[r2SCAN+rVV10] a-Te0.65Ge0.35 (remark: a learned potential made the glass): mass per unit volume = 5.443 g/cc, Young's modulus E = 24.405 GPa, average coordination number Z = 2.737, average bond length = 2.684 angstrom, formation energy per atom = 0.056 eV atom⁻¹
[r2SCAN+rVV10] WMoTe2Se2 [P3m1], at 600 K: third-order anharmonic force in classically sampled thermal configurations as a percent of the harmonic force = 19, 100 × τ_4ph⁻¹/τ_total⁻¹ for heat-carrying modes = 5, percentage of lattice thermal conductivity from wave-like tunnelling = 0.00
[r2SCAN meta-GGA] C4OsSc3 [Immm, No. 71]: rms Fermi velocity = 4.47 10⁵ m/s, intraband plasma frequency for a-axis polarisation = 2.81 eV, Drude plasma frequency for E ∥ b = 5.11 eV, c-axis plasma frequency = 1.93 eV
[r2SCAN meta-GGA] BiO6ScSr2 [R-3, No. 148]: hull distance = 8 meV/atom, cohesion energy = 5.36 eV atom⁻¹, crystal density = 6.30 g/cc, ΔH_f (incl. SOC) = -2.622 eV atom⁻¹
[HSE06 hybrid DFT] Ag2SSiTe3Zn [Cm, No. 8] (remark: doubtful: it includes the strain energy of another functional's geometry): ΔH_f = -0.32 eV atom⁻¹
[r2SCAN meta-GGA] Au6GaMg [P4/mmm, No. 123]: EFG V_zz (Mg) = 0.02 ×10²¹ V/m², EFG V_zz (Ga) = 0.19 ×10²¹ V/m², Ga quadrupolar asymmetry parameter η_Q = 0.00, magnitude of the Ga quadrupole coupling constant = 0.767 MHz, max. NQR freq. (Ga) = 0.383 MHz
[r2SCAN meta-GGA] Li4PtSiO6 [C2]: electron effective mass m_n* (density of states) = 11 mₑ, effective density of states in the conduction band at 300 K = 8.8e+20 cm^-3, gap to the next-higher conduction band = 0.11 eV, hole mass = 4.3 mₑ, density of states effective mass of holes = 4.1 mₑ, 300 K effective density of valence-band states N_V = 2.1e+20 cm^-3
[r2SCAN meta-GGA] AlCuNSr [P4/nmm, No. 129]: V/N = 17.2 Å³ per atom
[HSE06 with spin–orbit coupling] Al0.125Ga0.875As/In0.5Ga0.5P on GaAs(001): conduction-band offset (In0.5Ga0.5P minus Al0.125Ga0.875As) = 0.103 eV, valence-band offset (Al0.125Ga0.875As minus In0.5Ga0.5P) = 0.398 eV, theoretical E_g(Al0.125Ga0.875As) = 1.439 eV, theoretical E_g(In0.5Ga0.5P) = 1.940 eV
[r2SCAN with spin–orbit coupling] ordered AgIn0.5Ga0.5O2 [P-3m1, No. 164], p-type carriers (remark: The undoped crystal's own electrons and holes change the coefficient by 10 μV/K or more up to 10¹⁸ per cm³ at 600 K and up to 10¹⁹ at 900 K, and the second set's often at heavier doping and lower temperature too. Those values, of which some even have their sign reversed, hang on the gap, and on giving electrons and holes the same relaxation time. r2SCAN usually makes a gap too narrow. HSE06 gives these bands a gap of 1.74 eV): 300 K Seebeck coefficient when doped to 1e+18 carriers per cubic centimeter = 768 μV K⁻¹, 300 K Seebeck coefficient when doped to 1e+19 carriers per cubic centimeter = 570 μV K⁻¹, 300 K Seebeck coefficient when doped to 1e+20 carriers per cubic centimeter = 372 μV K⁻¹, 300 K Seebeck coefficient when doped to 1e+21 carriers per cubic centimeter = 179 μV K⁻¹
[HSE06 hybrid DFT] rutile titanium dioxide [P42/mnm, No. 136], In replacing Ti (InTi) (remark: further charges may be stable): PL band width W(300 K) for electron capture by the 0 state = 0.70 eV
[r2SCAN meta-GGA] BGeTa3 [Cmcm, No. 63]: mean net atomic charge of Ta from Bader analysis = 1.05 e, mean net atomic charge of Ge from Bader analysis = -1.36 e, mean net atomic charge of B from Bader analysis = -1.79 e